DFT (LDA) predicts that Ga4PNSb2 (Amm2) has a unit-cell volume (16 atoms) of 335.2 Å³.
DFT-r2SCAN predicts that LuNi₂H₆ (P6/mmm, hexagonal) has a volume of the conventional unit cell (9 atoms) of 64.44 Å³ and a volume per atom of 7.160 Å³.
DFT-r2SCAN gives Zr2Ga3C4 (P63/mmc) a cell volume V (Z = 2) of 223.9 Å³ and a volume per atom of 12.44 Å³.
r2SCAN+SOC predicts that Ir₂CuPd (F222, orthorhombic) has a volume of the conventional unit cell of 219.7 Å³ and a number of atoms in the cell of 16.
SevenNet-l3i5 (machine-learned potential) gives Fe₂ZrSi₂ (I4/mmm, tetragonal) a unit cell volume of 138.2 Å³ and a number of atoms in the cell of 10.
rigid-ion Morse (force field) gives SnSi₂O₆ (C222, orthorhombic) a cell volume V of 302.6 Å³, a number of formula units Z of 2 and a volume per atom of 16.81 Å³.
DFT-HSE06 gives HfZr2C (C2/c) a unit-cell volume of 302.3 Å³ and a number of atoms in the cell of 16.
r2SCAN+SOC predicts that h-BN-type ZnO (P63/mmc) has a unit cell volume of 45.27 Å³ and a number of atoms in the cell of 4.
DFT-PBEsol predicts that ordered Cd₀.₂Zn₀.₈S₀.₄Se₀.₆ (R3m, rhombohedral) has a volume of the unit cell (hexagonal axes) of 664.4 Å³ and a number of atoms in the cell of 30.
MACE-MPA-0 (machine-learned potential) gives BaIrRhO₆ (P312, trigonal) a conventional cell volume (Z = 1) of 141.8 Å³ and a volume per atom of 15.75 Å³.
DFT-PBEsol predicts that HfTiNbC₃ (I4mm, tetragonal) has a volume of the unit cell of 133.0 Å³ and a number of formula units Z of 2.
PET-OMat-S+D3(BJ) (machine-learned potential) predicts that SrLi₂GeS₂Se₂ (C2, monoclinic) has a unit cell volume (Z = 2) of 349.9 Å³.
DFT-r2SCAN gives Ta4NbW5 (P4/mmm) a unit-cell volume (10 atoms) of 167.8 Å³.
r2SCAN+rVV10 predicts that MoAsBr (R3m) has a unit-cell volume (hexagonal axes, 9 atoms) of 186.2 Å³.
DFT-PBEsol gives InGaAl₂N₄ (Amm2, orthorhombic) a unit-cell volume of 189.8 Å³ and a number of formula units Z of 2.
r2SCAN+rVV10 predicts that La₂VTe₄ (P2₁/m, monoclinic) has a conventional cell volume (70 atoms) of 2168 Å³.
DFT-PBE gives WPd₈ (I4/mmm, tetragonal) a unit cell volume of 274.1 Å³ and a number of formula units Z of 2.
DFT-PBEsol predicts that ordered Ge₀.₉Si₀.₁ (R3m, rhombohedral) has a volume of the conventional unit cell (hexagonal axes) of 675.1 Å³, a number of atoms in the cell of 30 and a volume per atom of 22.50 Å³.
r2SCAN-L gives LaTiNiAs₂ (I4̄m2, tetragonal) a unit cell volume of 195.9 Å³, a number of atoms in the cell of 10 and a volume per atom of 19.59 Å³.
rVV10 gives W₂TiTe₆ (P6̄m2, hexagonal) a conventional cell volume (9 atoms) of 252.0 Å³.
DFT-r2SCAN gives NbPt₃ (I4/mmm, tetragonal) a cell volume (Z = 2) of 125.3 Å³.
DFT-r2SCAN predicts that TaO(AsO₄) (Pnma, orthorhombic) has a unit cell volume (28 atoms) of 442.1 Å³ and a volume per atom of 15.79 Å³.
SevenNet-l3i5 (machine-learned potential) gives InRuSn4 (I4/mcm) a unit cell volume (Z = 4) of 570.7 Å³.
DFT-r2SCAN predicts that Ca₂In₃Al (P3m1, trigonal) has a unit cell volume of 155.0 Å³ and a number of formula units Z of 1.